Compound & Space group & Functional & Result \\
\hline
Co2Mg3O7 & Cmc21 & r2SCAN+U & electron occupation of the 3d subshell per cobalt atom 6.9; mean energy of the filled cobalt 3d states measured from the valence band edge -3.51 eV; electron occupation of the 2p subshell per oxygen atom 5.1; mean energy of the filled oxygen 2p states measured from the valence band edge -2.52 eV \\
RbAmO5C & P63/mmc & DFT (r2SCAN) & electron occupation of the 2p subshell per carbon atom 1.4; mean energy of the filled carbon 2p states measured from the valence band edge -7.97 eV; electron occupation of the 2p subshell per oxygen atom 4.5; mean energy of the filled oxygen 2p states measured from the valence band edge -4.89 eV \\